{"formula": "Mg3Fe2H14", "sg": "P-4", "xc": "DFT (r2SCAN)", "unit-cell volume (Z = 1) [Å³]": 133.0}
{"formula": "SrAg₂SnS₄", "sg": "I222, orthorhombic", "xc": "hybrid DFT (HSE06)", "unit cell volume (16 atoms) [Å³]": 388.9}
{"formula": "TaWMo", "sg": "Fmm2, orthorhombic", "xc": "DFT (r2SCAN)", "unit-cell volume (12 atoms) [Å³]": 196.8}
{"formula": "V3W", "sg": "Fm-3m", "xc": "DFT (r2SCAN)", "cell volume (Z = 4) [Å³]": 224.2}
{"formula": "Sn₅GeAs₆", "sg": "Cm, monoclinic", "xc": "rVV10", "cell volume [Å³]": 685.5, "number of formula units Z": 2}
{"formula": "LiMgPtO₄", "sg": "Imma, orthorhombic", "xc": "DFT (r2SCAN)", "conventional cell volume [Å³]": 306.9, "number of atoms in the cell": 28}
{"formula": "Sc₃AlN₄", "sg": "Amm2, orthorhombic", "xc": "PET-OMat-S+D3(BJ) (machine-learned potential)", "cell volume V [Å³]": 219.6, "number of formula units Z": 2}
{"formula": "dimorphite (As4S3)", "sg": "Pnma", "xc": "r²SCAN+rVV10", "unit cell volume (Z = 4) [Å³]": 731.1, "volume per atom [Å³]": 26.11}
{"formula": "Cr₄OSe₃Cl₄", "sg": "Pmm2, orthorhombic", "xc": "rev-vdW-DF2", "cell volume [Å³]": 240.3, "number of formula units Z": 1}
{"formula": "Cu₂NiO₄", "sg": "Imma, orthorhombic", "xc": "MACE-MPA-0 (machine-learned potential)", "remark": "doubtful: it relaxed to a cell whose proportions differ from the given one's by over 8%", "unit cell volume (28 atoms) [Å³]": 284.8}
{"formula": "NbFeBeAl", "sg": "F-43m, cubic", "xc": "DFT (r2SCAN)", "unit cell volume [Å³]": 199.0, "number of atoms in the cell": 16}
{"formula": "Sc₂CuPdAl₂", "sg": "C2/m, monoclinic", "xc": "DFT (PBEsol)", "unit cell volume [Å³]": 196.2, "number of formula units Z": 2}